Calculated properties

Task: estimate the rVV10 result for InPS3 (space group C2/m) (remark: without LO-TO splitting).
Answer: ω$_{max}$(Γ) 408 1/cm

Task: estimate the r²SCAN+rVV10 result for GeMg$_3$Te$_4$ (space group I$\bar{4}$2m) (remark: without LO-TO splitting).
Answer: ω$_{max}$(Γ) 259 1/cm